First-principles data

Crystal, Space group, Method, Remark, Result
V3Rh, R-3m, r2SCAN+rVV10, -, net magnetic moment 0.00 μB per formula unit
In4TiO4, I-4, r2SCAN+rVV10, -, total spin moment 0.00 μB per formula unit
monoclinic Ti3Hf5Ge4O24, C2, PBE0, -, total spin moment per formula unit 0.00 μB
tetragonal InMnCeCl6, P4_2nm, r2SCAN+U, -, net moment 6.00 μB/formula unit
rhombohedral MoVBr6, R-3, MVS, another spin order may be lower, net moment per formula unit 5.00 μB
orthorhombic Mg2AsN3, Cmc2_1, r²SCAN, -, net magnetic moment 0.00 μB per formula unit
monoclinic CeRb2O3, C2/m, r2SCAN+rVV10, -, magnetic moment 0.00 μB per formula unit
MgCu2-type Fe2Y, -, vdW-DF3-opt2, -, net moment per formula unit 2.89 μB